{"formula": "AlSi₂P", "sg": "R3m", "xc": "r2SCAN+rVV10", "cell volume V (hexagonal axes) [Å³]": 244.9, "number of formula units Z": 3}
{"formula": "Zr₆CdAg", "sg": "Pm3̄", "xc": "r²SCAN", "cell volume V [Å³]": 173.7, "number of formula units Z": 1}
{"formula": "Sr₂HfTiO₆", "sg": "I4/m", "xc": "PBE+U", "cell volume V [Å³]": 264.4, "number of formula units Z": 2}
{"formula": "Ta₂NbC₃", "sg": "Fmmm", "xc": "PET-OMat-S (machine-learned potential)", "cell volume V (24 atoms) [Å³]": 271.2, "volume per atom [Å³]": 11.30}
{"formula": "PbSi₄C₃Ge₂", "sg": "R3m", "xc": "rev-vdW-DF2", "cell volume V (hexagonal axes) [Å³]": 459.6, "number of formula units Z": 3}
{"formula": "KV₂O₄(IO₃)₃", "sg": "Ima2", "xc": "revPBE", "cell volume V (76 atoms) [Å³]": 1391}
{"formula": "KSr3N8", "sg": "P4/nmm", "xc": "r2SCAN+rVV10", "cell volume V (24 atoms) [Å³]": 375.4}
{"formula": "Fe₂WMoO₈", "sg": "P2", "xc": "PET-OMat-S (machine-learned potential)", "cell volume V [Å³]": 140.4, "number of formula units Z": 1}
{"formula": "Li₃B₂I", "sg": "P6₃/mmc", "xc": "r²SCAN", "cell volume V (12 atoms) [Å³]": 266.5}
{"formula": "SrNi₉", "sg": "P6̄", "xc": "r²SCAN", "cell volume V [Å³]": 444.0, "number of formula units Z": 3, "volume per atom [Å³]": 14.80}
{"formula": "CdZrF₆ (cadmium hexafluorozirconate)", "sg": "R3̄", "xc": "PET-MAD-S 1.6 (machine-learned potential)", "remark": "doubtful: it relaxed to a cell whose proportions differ from the given one's by over 8%", "cell volume V (hexagonal axes) [Å³]": 395.2, "number of atoms in the cell": 24, "volume per atom [Å³]": 16.47}
{"formula": "CsNb₃O₆", "sg": "R3̄", "xc": "r²SCAN", "cell volume V (hexagonal axes, Z = 6) [Å³]": 1031, "volume per atom [Å³]": 17.19}
{"formula": "Mg₂HgZnS₄", "sg": "P3m1", "xc": "HSE", "cell volume V [Å³]": 182.3, "number of atoms in the cell": 8, "volume per atom [Å³]": 22.78}
{"formula": "Sc₂O₂Te", "sg": "I4/mmm", "xc": "GGA-PBEsol", "cell volume V (10 atoms) [Å³]": 158.5, "volume per atom [Å³]": 15.85}
{"formula": "Sr₄Au₄As₃P", "sg": "Imm2", "xc": "GGA-PBEsol", "cell volume V [Å³]": 597.3, "number of formula units Z": 2, "volume per atom [Å³]": 24.89}
{"formula": "Dy3Ag6Sn5", "sg": "Immm", "xc": "r2SCAN+rVV10", "cell volume V [Å³]": 612.9, "number of atoms in the cell": 28}
{"formula": "Ti₃Ir₂NiSi₃", "sg": "P6̄2m", "xc": "r2SCAN+rVV10", "cell volume V [Å³]": 124.2, "number of atoms in the cell": 9}
{"formula": "Hf₅C₅O₂", "sg": "C2/m", "xc": "MACE-MPA-0 (machine-learned potential)", "cell volume V [Å³]": 289.6, "number of formula units Z": 2}
{"formula": "double perovskite Gd₂ZnTiO₆", "xc": "r²SCAN", "cell volume V (Z = 2) [Å³]": 232.8}
{"formula": "Fe3AuSi6", "sg": "R-3m", "xc": "GGA-PBE", "cell volume V (hexagonal axes) [Å³]": 416.4, "number of atoms in the cell": 30}
{"formula": "RbRu₂As₂", "sg": "I4/mmm", "xc": "r²SCAN", "cell volume V [Å³]": 228.2, "number of atoms in the cell": 10}
{"formula": "Zr2TiS6", "sg": "C2/m", "xc": "r2SCAN+rVV10", "cell volume V (Z = 2) [Å³]": 391.0}
{"formula": "Sc₄CuAl₁₂", "sg": "Im3̄m", "xc": "r²SCAN", "cell volume V [Å³]": 578.3, "number of formula units Z": 2}
{"formula": "Mo (molybdenum)", "sg": "Im3̄m", "xc": "AM05", "cell volume V (2 atoms) [Å³]": 30.76}
{"formula": "Ti₄Au₃Sn₂", "sg": "C2/m", "xc": "r²SCAN", "cell volume V [Å³]": 323.5, "number of formula units Z": 2, "volume per atom [Å³]": 17.97}
{"formula": "SrCa₅Pd₆", "sg": "Immm", "xc": "r²SCAN", "cell volume V (24 atoms) [Å³]": 532.1, "volume per atom [Å³]": 22.17}
{"formula": "wurtzite GaAs", "sg": "P63mc", "xc": "PBE+D3(BJ)", "cell volume V [Å³]": 92.65, "number of formula units Z": 2, "volume per atom [Å³]": 23.16}
{"formula": "PbS₂ (lead disulfide)", "sg": "Pbcn", "xc": "GGA-PBEsol", "cell volume V (Z = 4) [Å³]": 309.3}
{"formula": "CuBiSbCl", "sg": "P3m1", "xc": "PBE+D3(BJ)", "cell volume V [Å³]": 117.6, "number of formula units Z": 1}
{"formula": "Al₂Zr₂Zn", "sg": "I4/mmm", "xc": "PET-MAD-S 1.6 (machine-learned potential)", "cell volume V (10 atoms) [Å³]": 180.8}
{"formula": "AgNbO₃ (silver metaniobate)", "sg": "C2/m", "xc": "r²SCAN", "cell volume V (40 atoms) [Å³]": 570.0, "volume per atom [Å³]": 14.25}
{"formula": "MoCu₃", "sg": "P6̄m2", "xc": "GGA-PBE", "cell volume V [Å³]": 52.49, "number of formula units Z": 1, "volume per atom [Å³]": 13.12}